Computed values

- orthorhombic Pt$_{3}$Ag [Pmmm, no. 47]: DFT-PBEsol cell volume V (Z = 1) 61.29 Å³, volume per atom 15.32 Å³
- cubic SnMg [Pm-3m, no. 221]: MACE-MPA-0 (machine-learned potential) cell volume V (Z = 1) 48.81 Å³